DFT results

| Crystal | Symmetry | Method | Result |
|---|---|---|---|
| Au3Zn2 | Fdd2 | r2SCAN meta-GGA | unscreened intraband plasma energy 6.45 eV; minimum unscreened plasma energy over polarizations 6.14 eV; LSPR quality factor −ε′/ε″ (λ = 633 nm) 0.56; solar energy absorption of an opaque layer 28 %; daylight transmittance of a 10 nm film 18 %; hyperbolic spectral bandwidth Δ(ħω) 0.00 eV |
| Bi3Te4 | #12 | r²SCAN+rVV10 | unscreened intraband plasma energy 2.75 eV; minimum unscreened plasma energy over polarizations 1.32 eV; lowest volume plasmon energy E_p 15.99 eV; solar energy absorption of an opaque layer 47 %; daylight transmittance of a 10 nm film 12 %; hyperbolic spectral bandwidth Δ(ħω) 0.11 eV |